NbNiRh (space group Amm2) was studied in r2SCAN meta-GGA, where its unscreened free-electron (Drude) plasma energy equals 3.91 eV, its lowest unscreened intraband plasma energy over electric-field directions equals 2.31 eV, its lowest plasmon excitation energy equals 12.16 eV, its α_s (opaque sample) equals 40 %, its luminous transmittance of a 10 nm thick film equals 14 % and its width of the photon-energy range with hyperbolic dispersion equals 0.00 eV. MgInSn4 (space group P21/c) was studied in r2SCAN meta-GGA, where its unscreened free-electron (Drude) plasma energy equals 6.57 eV, its lowest unscreened intraband plasma energy over electric-field directions equals 5.83 eV, its lowest plasmon excitation energy equals 12.78 eV, its plasmonic FOM (−Re ε/Im ε) at 633 nm equals 1.4, its α_s (opaque sample) equals 16 % and its luminous transmittance of a 10 nm thick film equals 13 %. La6As3P2Se (space group C2/m) was studied in r2SCAN+rVV10, where its unscreened free-electron (Drude) plasma energy equals 2.85 eV, its lowest unscreened intraband plasma energy over electric-field directions equals 2.76 eV, its lowest plasmon excitation energy equals 0.87 eV, its width of the transparency window above the plasmon equals 0.38 eV, its α_s (opaque sample) equals 67 % and its luminous transmittance of a 10 nm thick film equals 49 %. Ni2Ge (space group P63/mmc) was studied in r2SCAN meta-GGA, where its unscreened free-electron (Drude) plasma energy equals 5.40 eV, its lowest unscreened intraband plasma energy over electric-field directions equals 4.33 eV, its lowest plasmon excitation energy equals 19.93 eV, its plasmonic FOM (−Re ε/Im ε) at 633 nm equals 0.08, its α_s (opaque sample) equals 43 % and its luminous transmittance of a 10 nm thick film equals 34 %. Within r2SCAN meta-GGA, La4Pt3Sn (space group Pmm2) is found to have an unscreened free-electron (Drude) plasma energy of 3.43 eV, a lowest unscreened intraband plasma energy over electric-field directions of 1.71 eV, a lowest plasmon excitation energy of 11.82 eV, an α_s (opaque sample) of 47 %, a luminous transmittance of a 10 nm thick film of 31 % and a width of the photon-energy range with hyperbolic dispersion of 0.00 eV. SrSnSb2 (space group I4/mcm) was studied in r2SCAN+rVV10, where its unscreened free-electron (Drude) plasma energy equals 1.74 eV, its lowest plasmon excitation energy equals 13.50 eV, its interband absorption edge equals 0.56 eV, its α_s (opaque sample) equals 54 %, its luminous transmittance of a 10 nm thick film equals 20 % and its width of the photon-energy range with hyperbolic dispersion equals 0.00 eV. Within r2SCAN meta-GGA, Y2Pd4InGe3 (space group P-4m2) is found to have an unscreened free-electron (Drude) plasma energy of 4.99 eV, a lowest unscreened intraband plasma energy over electric-field directions of 4.74 eV, a lowest plasmon excitation energy of 14.42 eV, a plasmonic FOM (−Re ε/Im ε) at 633 nm of 0.55, an α_s (opaque sample) of 39 % and a luminous transmittance of a 10 nm thick film of 39 %. Within r2SCAN+rVV10, La3P2Se (space group P-3m1) is found to have an unscreened free-electron (Drude) plasma energy of 3.32 eV, a lowest unscreened intraband plasma energy over electric-field directions of 2.45 eV, a lowest plasmon excitation energy of 1.27 eV, a width of the transparency window above the plasmon of 0.59 eV, an α_s (opaque sample) of 64 % and a luminous transmittance of a 10 nm thick film of 58 %.